Computed values

## Gd2W4O15 in P21/c, (011) surface
HSE06, as a correction to r²SCAN+rVV10 results
remark: about 1.2 eV more on a face of like energy
surface ionisation energy by HSE06: 8.90 eV
surface electron affinity by HSE06 at the most stable face: 3.40 eV

## HgCd3Se4(1 1 0) slab in P-43m, no. 215
HSE06, as a correction to r²SCAN+rVV10 results
surface ionisation energy by HSE06: 6.14 eV
surface electron affinity by HSE06: 5.08 eV

## Mg2CdS3(0 1 0) slab in Fdd2, no. 43, atoms: as cut
HSE06, as a correction to r²SCAN+rVV10 results
surface ionisation energy by HSE06: 5.98 eV
surface electron affinity by HSE06: 2.36 eV

## Cd4Te3Se(0 1 0) slab in Pmm2, no. 25
HSE06, as a correction to r²SCAN+rVV10 results
surface ionisation energy by HSE06: 5.69 eV
surface electron affinity by HSE06: 4.21 eV